Task: estimate the PBE+D3 result for α-sodium aluminate.
Answer: conventional cell volume (hexagonal axes) 113.6 Å³ and number of formula units Z 3